crystal	symmetry	method	result
BaLuSb	I4/mmm	r²SCAN+rVV10	maximum magnetic moment on an individual atom 0.28 μ_B; magnetization 0.10 T; magnitude of the spin polarization at the Fermi level 56 %; magnetic energy difference ΔE = E_other − EFM (lowest-energy other order) 19 meV per magnetic atom
Cs₂SnS₃	C2/m	r²SCANh	calculated min. direct gap 3.52 eV; calculated E_gap with SO coupling 3.52 eV; theoretical density 3.58 g/cm3; formation energy with respect to competing phases -33 meV atom⁻¹